First-principles data

[r²SCAN] Bi8In4CrNb3O28 (P1, no. 1) (remark: the magnetic order is undecided): magnetic moment = 1.00 μB/formula unit
[GGA-PBEsol] Co3RuAg6Cu6 (Pm, no. 6) (remark: another spin order may be lower): magnetic moment per formula unit = 5.28 μB
[r²SCAN] CrNi9Si2 (P4/mmm, no. 123): magnetic moment = 1.9 μB/formula unit
[r2SCAN+rVV10] Mg3Zr4N7 (C2/m, no. 12): total magnetic moment = 0.00 μB/formula unit
[r²SCAN] CsLi3Fe4F12 (Pm, no. 6): magnetic moment = 0.00 μB/formula unit
[GGA-PBEsol] Fe2Co5 (Immm, no. 71) (remark: another spin order may be lower): net magnetic moment = 12.87 μB per formula unit
[r²SCAN] La2NiSn6 (Fm-3m): total spin moment = 0.00 μB/formula unit
[GGA-PBE] SrCu3Mn4O12 (Im-3): total magnetic moment per formula unit = 9.0 μB
[r2SCAN+rVV10] hexagonal rubidium antimonide: magnetic moment = 0.00 μB/formula unit
[GGA-PBEsol] ScNbMnFe (P42/mmc, no. 131): total magnetic moment per formula unit = 0.41 μB
[r²SCAN] NbNiGe (Pnma, no. 62): total magnetic moment = 0.00 μB per formula unit
[r2SCAN+rVV10] C12H16Br2CuN4O4 (P21/c): magnetic moment per formula unit = 1.00 μB